Calculated properties

[r2SCAN+rVV10] indium mononitride [No. 187]: volume of the unit cell = 26.05 Å³, number of formula units Z = 1